DFT results

DFT (PBEsol) predicts that AlHfTaO6 in P42nm has a formation energy from the elements of -3.1 eV atom⁻¹. r2SCAN+rVV10 predicts that orthorhombic Cs2Pt3S4 in Fmmm, #69 has an energy above the convex hull of 0.0 meV atom⁻¹, an E_coh of 4.46 eV atom⁻¹, a calculated density of 6.90 g/cm^3 and a heat of formation with spin-orbit effects included of -0.858 eV atom⁻¹. DFT (r2SCAN) predicts that the 121Sb Mössbauer effect in rhombohedral Li4Y3SbS8 in R-3m, #166 has a Sb IS vs. InSb of -9.04 mm/s, a Sb Mössbauer quadrupole coupling constant e²qQ of 0.49 mm/s, an electric field gradient V_zz at Sb of -1.13 ×10²¹ V/m² and an electric field gradient asymmetry η at the antimony nucleus of 0.00. hybrid DFT (HSE06) gives monoclinic K2UB2O7 in C2/c, #15 a computed energy gap of 4.2 eV. r2SCAN+rVV10 predicts that tetragonal Mg2Cd3Se5 in I-4m2, #119 has a calculated density of 4.73 g/cm^3, an energy relative to competing phases of 12 meV atom⁻¹ and an E_coh of 3.13 eV atom⁻¹. r2SCAN+U gives trigonal ZnFeNpO6 in P-31c, #163 an energy above the convex hull of 159 meV atom⁻¹ and a calculated density of 7.30 g/cm^3. r2SCAN+U gives Y3CoO6 in Cmc21 a calculated density of 5.28 g/cm^3. r2SCAN+rVV10 predicts that orthorhombic KNaPdTe2 in Cmc2_1, #36 has an energy above the convex hull of 24 meV atom⁻¹, an E_coh of 3.15 eV atom⁻¹, a calculated density of 4.75 g/cm^3 and a heat of formation with spin-orbit effects included of -0.843 eV atom⁻¹. DFT (r2SCAN) predicts that rhombohedral FrSr2AtO6 in R3, #146 has an average volume of francium atoms by Bader partitioning of 37.5 Å³, an average volume of strontium atoms by Bader partitioning of 18.1 Å³, an average volume of astatine atoms by Bader partitioning of 11.7 Å³ and an average volume of oxygen atoms by Bader partitioning of 17.5 Å³. PET-OMAD-S (machine-learned potential) predicts that Ir5In in P-62m has a C44 of 89.42 GPa, a Voigt-Reuss-Hill Poisson ratio ν_VRH of 0.317, a v_L (polycrystal) of 4.639 km s⁻¹, an isotropic aggregate V_S of 2.401 km s⁻¹ and a Debye temperature Θ_D from the average sound velocity of 325.1 K. DFT (r2SCAN) gives tetragonal Sr2CuMnO3S in P4/nmm, #129 a solar-weighted absorptance of an optically thick sample of 83 %, a T_lum (film thickness 10 nm) of 84 %, a hyperbolic bandwidth of 0.00 eV and an average imaginary part of the interband relative permittivity (800–2500 nm) of 2.5. rev-vdW-DF2 gives neutral Zn_La (3-fold site) in triclinic La2IrAgZn in P-1, #2 (30-atom cell) a mean density of states in a window of roughly ±0.4 eV centred on E_F of 0.635 states/eV per atom. DFT (r2SCAN) predicts that cubic PtSbSe in P2_13, #198 has a computed energy gap of 0.0 eV. r2SCAN + spin-orbit coupling predicts that CB electrons in tetragonal CaBi2O6 in P4_2/mnm, #136 (remark: The undoped crystal's own electrons and holes change the coefficient by 10 μV/K or more up to 10¹⁸ per cm³ at 300 K, up to 10¹⁹ at 600 K and up to 10¹⁹ at 900 K, and the second set's often at heavier doping and lower temperature too. Those values hang on the gap, and on giving electrons and holes the same relaxation time. r2SCAN usually makes a gap too narrow. HSE06 gives these bands a gap of 0.99 eV) has a peak τ-scaled power factor σS²/τ at 900 K under the constraint abs(S) ≥ 100 μV K⁻¹ of 9.5 ×10¹⁰ W/(m K² s). hybrid DFT (HSE06) predicts that BaFe2P2 in I4/mmm has a computed energy gap of 0.0 eV. hybrid DFT (HSE06) gives monoclinic Rb2SrPbCl6 in P2_1/c, #14 a computed smallest valence-to-conduction band separation at the same k-point of 5.46 eV, a computed electronic band gap E_g with SOC included of 4.54 eV and a computed spin-orbit-corrected direct band-gap energy of 4.59 eV. DFT (r2SCAN) gives rhombohedral CrRh4Ge2 in R-3m, #166 a net spin moment of 0.0 μB/atom. DFT (r2SCAN) gives cubic Y4MgCu in F-43m, #216 a calculated density of 4.43 g/cm^3, an energy relative to competing phases of 7 meV atom⁻¹, an E_coh of 3.79 eV atom⁻¹ and a N(E_F) of 1.03 per eV per atom. DFT (r2SCAN) gives La6Ru2Ge in C2/c an absolute value of the nuclear quadrupole coupling constant of germanium of 36.9 MHz and a highest pure quadrupole resonance frequency of germanium of 5.99 MHz. DFT (r2SCAN) predicts that hexagonal La2B3Br in P-6m2, #187 (remark: metallic, and in good metals electrons carry most of the heat) has a ratio of bulk to shear moduli (K/G) of 1.49, a longitudinal speed of sound of 4.96 km s⁻¹, a transverse sound velocity of 2.95 km s⁻¹, an average acoustic velocity of 3.27 km s⁻¹, a θ_Debye of 364 K and a lower limit of lattice thermal conductivity of 0.85 W/m-K. HSE06+D3 gives 1T-vanadium diselenide an isotropic modulus of rigidity of 34.6 GPa, an aggregate Young's modulus of 84.9 GPa and a Poisson's ratio of a randomly oriented polycrystal of 0.227. r2SCAN+rVV10 predicts that monoclinic SrAgNpTe3 in P2_1/m, #11 has a net spin moment of 0.7 μB/atom. DFT (r2SCAN) gives the hexagonal KPt4Cu(11-20) surface in P-6m2, #187 an E_surf of 1.3 J/m2. hybrid DFT (HSE06) gives the (11-1) surface of TaS4 in C2/c (ending in 3 S over S, from the bulk band edges) a surface ionization energy of 4.8 eV.